{"formula": "Mg9InGa2", "sg": "No. 123", "xc": "DFT-PBEsol", "unit cell volume [Å³]": 248.7, "number of formula units Z": 1, "volume per atom [Å³]": 20.73}
{"formula": "TaHf7", "sg": "No. 139", "xc": "DFT-PBEsol", "unit cell volume [Å³]": 333.9, "number of atoms in the cell": 16, "volume per atom [Å³]": 20.87}
{"formula": "H-phase Ti2AlN", "xc": "r²SCAN+rVV10", "unit cell volume (8 atoms) [Å³]": 103.9}
{"formula": "Ta21O25", "sg": "Cmmm", "xc": "DFT-r2SCAN", "unit cell volume [Å³]": 1269, "number of atoms in the cell": 92}
{"formula": "A15 V3Si", "sg": "No. 223", "xc": "PET-MAD-S 1.6 (machine-learned potential)", "unit cell volume (8 atoms) [Å³]": 102.5, "volume per atom [Å³]": 12.82}
{"formula": "Sr2TiSnO6", "sg": "No. 99", "xc": "DFT (LDA)", "unit cell volume [Å³]": 123.4, "number of atoms in the cell": 10}
{"formula": "YIn(PO4)2", "sg": "No. 119", "xc": "r²SCAN+rVV10", "unit cell volume (24 atoms) [Å³]": 273.8}
{"formula": "In2AlGaS4", "sg": "No. 5", "xc": "DFT-PBEsol", "unit cell volume [Å³]": 371.3, "number of formula units Z": 2}
{"formula": "In4AlAs3PSb", "sg": "P1", "xc": "DFT-PBEsol", "unit cell volume (10 atoms) [Å³]": 274.6}
{"formula": "PbSiGe2", "sg": "Pmm2", "xc": "DFT-r2SCAN", "unit cell volume (Z = 2) [Å³]": 209.3}
{"formula": "Ga2Al2AsSb3", "sg": "No. 156", "xc": "DFT (LDA)", "unit cell volume (8 atoms) [Å³]": 215.0, "volume per atom [Å³]": 26.88}
{"formula": "Cu3Co", "sg": "No. 44", "xc": "MACE-MPA-0 (machine-learned potential)", "unit cell volume [Å³]": 93.66, "number of formula units Z": 2}
{"formula": "NaLiTiTeO6", "sg": "No. 146", "xc": "DFT-r2SCAN", "unit cell volume (hexagonal axes) [Å³]": 349.1, "number of formula units Z": 3}
{"formula": "Mg6S4TeSe", "sg": "No. 1", "xc": "PET-MAD-S 1.6 (machine-learned potential)", "unit cell volume [Å³]": 298.8, "number of formula units Z": 1, "volume per atom [Å³]": 24.90}
{"formula": "CeCuOSe", "sg": "P4/nmm", "xc": "DFT-r2SCAN", "unit cell volume (Z = 2) [Å³]": 141.0, "volume per atom [Å³]": 17.62}
{"formula": "TiSi", "sg": "No. 225", "xc": "MACE-MPA-0 (machine-learned potential)", "unit cell volume [Å³]": 128.8, "number of atoms in the cell": 8}